First-principles data

Crystal	Symmetry	Method	Remark	Result
fluorite-type titanium dihydride	-	GGA-PBEsol	-	cell volume V (12 atoms) 83.80 Å³
rhombohedral HfHgSe₂	No. 166	vdW-DF3-opt1	-	cell volume V (hexagonal axes) 345.3 Å³; number of formula units Z 3
cubic Be₃ZnTe₄	No. 215	PET-OMAD-S (machine-learned potential)	-	cell volume V 188.5 Å³; number of formula units Z 1
B2 ScAg	No. 221	PBE+D2	-	cell volume V (Z = 1) 40.59 Å³
MnFe2IrPt2	P4/mmm	GGA-PBE	-	cell volume V (6 atoms) 83.58 Å³
tetragonal ZrNi₄C₂	No. 136	r²SCAN	-	cell volume V 139.0 Å³; number of formula units Z 2
Tl3PBr6	Fm-3m	GGA-PBE	-	cell volume V 1444 Å³; number of formula units Z 4
CsNpCuS3	Cmcm	MACE-MPA-0 (machine-learned potential)	-	cell volume V (Z = 4) 647.0 Å³
GeTi2O6	C222	GGA-PBE	-	cell volume V (Z = 2) 346.2 Å³
tetragonal Ag₂CdSiS₄	No. 121	r²SCAN	-	cell volume V (Z = 2) 356.5 Å³; volume per atom 22.28 Å³
CaMgCl4	P2/m	PBE+D3(BJ)	-	cell volume V (Z = 1) 149.1 Å³
hexagonal LaZnGe	No. 194	optB88-vdW	-	cell volume V 140.2 Å³; number of atoms in the cell 6
monoclinic AuAgSe₄	No. 13	GGA-PBEsol	-	cell volume V (12 atoms) 266.1 Å³
rhombohedral Bi₃Cd₅O₁₂	No. 148	r²SCAN	-	cell volume V (hexagonal axes) 1757 Å³; number of atoms in the cell 120
monoclinic Y₂CoTi₂N₅	No. 12	r²SCAN	-	cell volume V 251.2 Å³; number of atoms in the cell 20; volume per atom 12.56 Å³
ZnSnSb2	I-42d	WC	-	cell volume V (16 atoms) 494.5 Å³; volume per atom 30.91 Å³
tetragonal Ta₈Ru	No. 139	PET-OMAD-S (machine-learned potential)	-	cell volume V (18 atoms) 308.2 Å³
triclinic BaRh₂Ge₂As₄	No. 2	r²SCAN	-	cell volume V 193.3 Å³; number of formula units Z 1
hexagonal Fe₂CuBe₃	No. 194	r²SCAN	-	cell volume V 113.8 Å³; number of formula units Z 2; volume per atom 9.480 Å³
monoclinic BaBiO(AsO₄)	No. 12	r²SCAN	-	cell volume V (32 atoms) 508.8 Å³
trigonal HfZrTiN₃	No. 156	LDA	-	cell volume V (6 atoms) 63.48 Å³; volume per atom 10.58 Å³
monoclinic La₂ZrS₅	No. 15	r²SCAN	-	cell volume V 768.3 Å³; number of formula units Z 4
tetragonal CaMgYZn	No. 99	PET-OMat-S (machine-learned potential)	doubtful: it relaxed to a cell whose proportions differ from the given one's by over 8%	cell volume V 106.0 Å³; number of atoms in the cell 4
rhombohedral ScInS₂	No. 166	GGA-PBEsol	-	cell volume V (hexagonal axes, Z = 3) 258.7 Å³
rhombohedral MnInF₆	No. 166	optPBE-vdW	-	cell volume V (hexagonal axes, 24 atoms) 294.2 Å³
monoclinic Ni₃Bi₂Se₂	No. 12	r2SCAN+rVV10	-	cell volume V (Z = 4) 534.5 Å³
monoclinic ordered Cd₀.₂₅Hg₀.₂₅Zn₀.₅Te₀.₇₅Se₀.₂₅	No. 6	PET-MAD-S 1.6 (machine-learned potential)	-	cell volume V (8 atoms) 242.4 Å³
TlZnAsO4	P21	r²SCAN	-	cell volume V 450.8 Å³; number of formula units Z 4
tetragonal Mg₅SSe₄	No. 139	GGA-PBEsol	-	cell volume V 393.1 Å³; number of formula units Z 2
rhombohedral LiNiAl₂	No. 166	r²SCAN	-	cell volume V (hexagonal axes, Z = 6) 305.5 Å³
monoclinic Hf₃NbPdIn	No. 6	GGA-PBEsol	-	cell volume V 115.1 Å³; number of formula units Z 1
tetragonal SiGe₄C₃	No. 121	r²SCAN	-	cell volume V 225.2 Å³; number of formula units Z 2; volume per atom 14.08 Å³